Calculated properties

CuCd2GaSe4 [I-42m], holes in the valence band | r²SCAN+SOC (remark: The undoped crystal's own electrons and holes change the coefficient by 10 μV/K or more up to 10¹⁸ per cm³ at 600 K and up to 10¹⁹ at 900 K, and the second set's often at heavier doping and lower temperature too. Those values, of which some even have their sign reversed, hang on the gap, and on giving electrons and holes the same relaxation time. r2SCAN usually makes a gap too narrow. HSE06 gives these bands a gap of 1.29 eV) | Seebeck coefficient at 900 K (doping 1e+18 per cm³): -200 μV/K | Seebeck coefficient at 900 K (doping 1e+19 per cm³): 405 μV/K | Seebeck coefficient at 900 K (doping 1e+20 per cm³): 358 μV/K | Seebeck coefficient at 900 K (doping 1e+21 per cm³): 179 μV/K
NaScGe2O6 pyroxene, holes in the valence band | HSE06+SOC | Seebeck coefficient at 900 K (doping 1e+18 per cm³): 840 μV/K | Seebeck coefficient at 900 K (doping 1e+19 per cm³): 641 μV/K | Seebeck coefficient at 900 K (doping 1e+20 per cm³): 443 μV/K | Seebeck coefficient at 900 K (doping 1e+21 per cm³): 250 μV/K